First-principles data

MnAu$_2$ in I4/mmm, #139 by AM05 -> total magnetic moment 3.96 μB per formula unit